Computed values

compound	symmetry	case	functional	remark	surface ionization energy [eV]	expt.
beta-tellurium dioxide	-	(001)-oriented surface, outermost layer O, subsurface Te, from the bulk band edges	r2SCAN+rVV10	-	5.99	-
ScTlSe2	R-3m, no. 166	(0001)-oriented surface	r2SCAN+rVV10	-	3.97	-
SnCd2SiP4	I-4, no. 82	(001)-oriented surface, outermost layer half a layer of CdSn, subsurface 2 P, from the bulk band edges	r²SCAN	-	4.62	-
tungsten sulfoselenide	P-6m2, no. 187	(0001)-oriented surface, outermost layer Se, subsurface W, from the bulk band edges	HSE	-	5.31	-
inverse trirutile WCr2O6	P4_2/mnm, no. 136	(100)-oriented surface, 4.6 Å film	r²SCAN	not the ground state	5.76	-
double perovskite IrPr2NaO6	-	(010)-oriented surface, outermost layer O, subsurface O, from the bulk band edges	HSE	4f levels left out	5.57	-
α-cristobalite SiO2	P41212	(101) surface	r²SCAN	-	8.11	SiO2 (amorphous): surface ionisation energy 9.4 eV
WLa3O7	P2_1/m, no. 11	(010)-oriented surface, outermost layer 2 O, subsurface LaW, from the bulk band edges	r2SCAN+U	-	4.07	-
potassium hexabromoselenate	P4/mnc, no. 128	(101)-oriented surface, outermost layer Br, subsurface KBr, from the bulk band edges	HSE	-	6.76	-
ZnMg2N2	I4/mmm, no. 139	(110)-oriented surface, 11.1 Å film	rev-vdW-DF2	-	4.56	-
MoPb12NaS14	R-3, no. 148	(3-1-24)-oriented surface	r2SCAN+rVV10	-	4.10	-
ZnCdSi2As4	I-4, no. 82	(100)-oriented surface, outermost layer As, subsurface As and CdZnSi2, from the bulk band edges	HSE	-	5.31	-